compound & symmetry & functional & result \\
\hline
Ga3AlNSb3 & Pm, No. 6 & r²SCAN & cell volume (Z = 1) 186.0 Å³ \\
Cd2SiO4 & Fddd & B3LYP & cell volume 727.4 Å³; number of formula units Z 8; volume per atom 12.99 Å³ \\
ZrSn3S4Se4 & P3m1, No. 156 & rev-vdW-DF2 & cell volume 293.6 Å³; number of formula units Z 1 \\
Pb2Sb2O5 & P-3m1 & r2SCAN+rVV10 & cell volume 146.7 Å³; number of formula units Z 1 \\